Task: estimate the DFT (r2SCAN) result for a (101̄)-oriented monoclinic Ti₆CN₅ surface (C2/m).
Answer: work function 2.94 eV